{"compound": "YScInN3", "space_group": "Imm2", "method": "MACE-MPA-0+D3(BJ) (machine-learned potential)", "unit cell volume [Å³]": 153.2, "number of formula units Z": 2, "volume per atom [Å³]": 12.76}
{"compound": "CaHf4O8", "space_group": "R-3m", "method": "CHGNet 0.3.0 (machine-learned potential)", "remark": "doubtful: it relaxed to a cell whose proportions differ from the given one's by over 8%", "unit cell volume (hexagonal axes, Z = 3) [Å³]": 567.5, "volume per atom [Å³]": 14.55}
{"compound": "GeSSe", "space_group": "Cc", "method": "r2SCAN", "unit cell volume [Å³]": 315.4, "number of formula units Z": 4}
{"compound": "Cu2MgSiS4", "space_group": "Pmn21", "method": "HSE06", "unit cell volume (16 atoms) [Å³]": 303.7}